| compound | symmetry | theory | result | experiment |
|---|---|---|---|---|
| Ag₂Au₄Ga | C2/m | r²SCAN | E_above_hull 72 meV per atom; E_coh per atom 3.22 eV/atom; total DOS at the Fermi energy 0.27 per eV per atom; γ_bare 4.48 mJ/(mol K²); crystal density 14.23 g/cm^3; formation energy with SOC -0.043 eV/atom | - |
| Gd₂VZnAs₂O₂ | P-4m2 | r²SCAN | E_above_hull 56 meV per atom; E_coh per atom 5.19 eV/atom; total DOS at the Fermi energy 0.31 per eV per atom; γ_bare 5.84 mJ/(mol K²); crystal density 7.23 g/cm^3 | - |
| CsAmI₆ | R-3m | r2SCAN+rVV10 | E_above_hull 160 meV per atom; E_coh per atom 2.51 eV/atom; total DOS at the Fermi energy 0.58 per eV per atom; γ_bare 11.04 mJ/(mol K²); crystal density 5.19 g/cm^3; formation energy with SOC -1.033 eV/atom | - |
| CaAgAu₂Zn₄ | R-3m | r²SCAN | E_above_hull 115 meV per atom; E_coh per atom 2.48 eV/atom; total DOS at the Fermi energy 0.30 per eV per atom; γ_bare 5.76 mJ/(mol K²); crystal density 9.12 g/cm^3; formation energy with SOC -0.278 eV/atom | - |
| CaCu | Cmcm | r²SCAN | E_above_hull 0.0 meV per atom; E_coh per atom 3.10 eV/atom; total DOS at the Fermi energy 0.53 per eV per atom; γ_bare 2.50 mJ/(mol K²); crystal density 3.65 g/cm^3 | CaCu (α, Pnma): density 3.52 g/cm³ (X-ray diffraction) |
| Ba₃SrSb₂ | Immm | r2SCAN+rVV10 | E_above_hull 31 meV per atom; E_coh per atom 3.46 eV/atom; total DOS at the Fermi energy 0.52 per eV per atom; γ_bare 7.38 mJ/(mol K²); crystal density 4.93 g/cm^3; formation energy with SOC -1.093 eV/atom | - |
| YZrAu₄Zn₂ | P4/mmm | r²SCAN | E_above_hull 40 meV per atom; E_coh per atom 3.89 eV/atom; total DOS at the Fermi energy 0.48 per eV per atom; γ_bare 9.12 mJ/(mol K²); crystal density 12.26 g/cm^3; formation energy with SOC -0.600 eV/atom | - |
| Y₅In₂Ge₂ | Cmce | r²SCAN | E_above_hull 78 meV per atom; E_coh per atom 4.44 eV/atom; total DOS at the Fermi energy 0.66 per eV per atom; γ_bare 13.95 mJ/(mol K²); crystal density 5.67 g/cm^3 | - |
| Sr₂Mg₅Ga₃ | Cmc2₁ | r²SCAN | E_above_hull 42 meV per atom; E_coh per atom 2.34 eV/atom; total DOS at the Fermi energy 0.41 per eV per atom; γ_bare 9.7 mJ/(mol K²); crystal density 3.42 g/cm^3 | - |
| Hf₂In₅ | P4/mbm | r²SCAN | E_above_hull 0.0 meV per atom; E_coh per atom 3.78 eV/atom; total DOS at the Fermi energy 0.46 per eV per atom; γ_bare 7.63 mJ/(mol K²); crystal density 9.50 g/cm^3; formation energy with SOC -0.255 eV/atom | - |
| Zn₆Ga₈Al | P-31m | r²SCAN | E_above_hull 128 meV per atom; E_coh per atom 2.21 eV/atom; total DOS at the Fermi energy 0.31 per eV per atom; γ_bare 11.1 mJ/(mol K²); crystal density 6.11 g/cm^3 | - |
| Ca₂MgSnN | P4/mmm | r²SCAN | E_above_hull 81 meV per atom; E_coh per atom 3.60 eV/atom; total DOS at the Fermi energy 0.34 per eV per atom; γ_bare 4.05 mJ/(mol K²); crystal density 3.73 g/cm^3; formation energy with SOC -0.822 eV/atom | - |